Simulation summary

With r²SCAN+D3(BJ), we obtain for ScSeF [C2/m] (+2.25% biaxial strain in the (001) plane) a lowest zone-center optical phonon frequency (negative if imaginary) of 87.16 1/cm.
Calculations on Sc3Ag2Ga4 [C2/m] with DFT-PBEsol yield a lowest zone-center optical phonon frequency (negative if imaginary) of 45.18 1/cm.